SrSiO3 (Pm-3m) by HSE => magnetic moment per formula unit 0.00 μB
orthorhombic CaNi4Zn (Cmmm) by r2SCAN+rVV10 => net moment per formula unit 0.00 μB
Zn3TaO3F5 (Pmm2) by r²SCAN => net magnetic moment 0.00 μB/formula unit
Sc2WC2Br (P-6m2) by r²SCAN => magnetic moment per formula unit 0.00 μB